Formula  Space group  System  Method  Remark  Result
UNiBa2O6  Fm-3m  -  r2SCAN+U  -  bulk over shear modulus 2.12; longitudinal sound speed 5.18 km/s; transverse sound speed 2.78 km/s; mean sound speed 3.11 km/s; Debye temperature 379 K; minimum lattice thermal conductivity 1.0 W/(m K)
ErPtSb  F-43m  (100) surface, ending in half a plane of Pt over ErSb, from the bulk band edges  DFT (r2SCAN)  4f levels left out  surface electron affinity 3.6 eV
GeO2  P42/mnm  F migration by the vacancy mechanism, rutile, on O's site, paired with a vacancy of O, charge +1  DFT (r2SCAN)  -  migration barrier (in all three dimensions) 3.65 eV; top of the highest hop in which the guest moves 3.65 eV
Mo3Y2Si4  P21/c  -  DFT (r2SCAN)  -  shear modulus 105 GPa; Young's modulus 260 GPa
ordered Hf0.75Ti0.25RhP  P-43m  -  DFT (PBEsol)  -  calculated smallest direct gap 1.134 eV
Na3Ga(PO4)2  P-1  -  DFT (r2SCAN)  -  elastic constant (C45) -1.9 GPa; elastic constant (C46) 2.0 GPa; elastic constant (C56) -1.1 GPa
SrPt3Zn2  P6/mmm  -  DFT (r2SCAN)  -  interband ε2 (0.5 eV) 38; interband ε2 (0.75 eV) 16; interband ε2 (1 eV) 23; interband ε2 (1.25 eV) 23; interband ε2 (1.5 eV) 16; interband ε2 (2 eV) 19
ilmenite-type ZnGeO3  R-3  Sb dopant on a Ge site  r2SCAN with HSE06 band edges  further charges may be stable  unpaired electrons (charge +1) 0.00; unpaired electrons (charge 0) 1
C14H7ClN4O5  P-1  -  r2SCAN+rVV10  -  nearest neighbours (H–N) 1.01 Å; nearest neighbours (C–H) 1.08 Å; nearest neighbours (C–N) 1.16 Å; nearest neighbours (C–O) 1.22 Å; nearest neighbours (O–N) 1.22 Å; nearest neighbours (C–C) 1.37 Å
Ca2NBr  R-3m  -  DFT (r2SCAN)  -  electrons per atom (filled shells, N 2p) 4.9; band centre from the valence band top (filled shells, N 2p) -0.37 eV; electrons per atom (filled shells, Br 4p) 5.7; band centre from the valence band top (filled shells, Br 4p) -3.91 eV
Ni14MnAs  P4/mmm  neutral Ni monovacancy (site 1 of 5), 32-atom cell  DFT (PBEsol)  doubtful  net spin moment of the cell 18.39 μB
EuRb2P4O12  I-4  -  DFT (r2SCAN)  -  field gradient Vzz (Rb) -5.14 ×10²¹ V/m²; field gradient's asymmetry (Rb) 0.27; quadrupole coupling size (Rb) 16.6 MHz; highest NQR line (Rb) 8.40 MHz; field gradient Vzz (Eu) -2.47 ×10²¹ V/m²; field gradient's asymmetry (Eu) 0.00